crystal & space group & system & functional & minimum optical phonon frequency ω_min at the Γ point (imaginary modes negative) [1/cm] \\
\hline
Si₆GeC₅ & #157 & [11̄00]–[0001] shear strain: +1.5% & MACE-MPA-0 (machine-learned potential) & 163.0 \\